{"formula": "rhombohedral Sc8AsP3S4", "sg": "R-3m", "xc": "GGA-PBEsol", "E_f [eV atom⁻¹]": -1.82}
{"formula": "hexagonal W2MoS6", "sg": "P-6m2", "xc": "r²SCAN+rVV10", "E_f [eV atom⁻¹]": -0.93}